Formula & Symmetry & Case & Functional & Thermopower at 900 K for a doping level of 1e+18 cm⁻³ [μV/K] & Thermopower at 900 K for a doping level of 1e+19 cm⁻³ [μV/K] & Thermopower at 900 K for a doping level of 1e+20 cm⁻³ [μV/K] & Thermopower at 900 K for a doping level of 1e+21 cm⁻³ [μV/K] \\
\hline
Y2VO4(PO4) & I-4m2, tetragonal & holes in the valence band & HSE06 with spin–orbit coupling & 868 & 669 & 471 & 277 \\
La3NbO7 & Cmcm, orthorhombic & electron transport & r2SCAN with spin–orbit coupling & -760 & -561 & -363 & -166 \\
SrZrSiO5 & C2/c, monoclinic & holes in the valence band & HSE06 with spin–orbit coupling & 829 & 630 & 432 & 233 \\
Ba2TiO4 & I4/mmm, tetragonal & holes in the valence band & r2SCAN with spin–orbit coupling & 806 & 608 & 410 & 218 \\